Calculated properties

r2SCAN meta-GGA run on TaNbIr₂ (space group P4/mmm, #123) finished: B_0 = 284 GPa
r2SCAN meta-GGA run on SrCaB5O9Cl·H2O (space group P1) finished: B_0 = 85 GPa
r2SCAN meta-GGA run on Y₄SeS₃ (space group P6₃/mmc, #194) finished: B_0 = 94 GPa
r2SCAN+rVV10 run on Y₃SbTe₂ (space group P3̄m1, #164) finished: B_0 = 67 GPa
DFT (PBEsol) run on ZrZnAg2 (space group I-4m2) finished: B_0 = 125 GPa
r2SCAN meta-GGA run on Zn₃B₇O₁₃F boracite finished: B_0 = 152 GPa
DFT (PBEsol) run on Ga₃Al₂P₃As₂ (space group R3m, #160) finished: B_0 = 79 GPa
r2SCAN+rVV10 run on C₇H₆N₄NiS₂ (space group P2₁/c, #14) finished: B_0 = 18 GPa
DFT (PBEsol) run on V₂PtGa (space group P4/mmm, #123) finished: B_0 = 212 GPa
r2SCAN meta-GGA run on PtCu₄Au₅ (space group P4/mmm, #123) finished: B_0 = 168 GPa
r2SCAN meta-GGA run on Ag₂GaAlS₄ (space group I4̄, #82) finished: B_0 = 69 GPa
r2SCAN meta-GGA run on Dy₆Ni₂Ga (space group Immm, #71) finished: B_0 = 62 GPa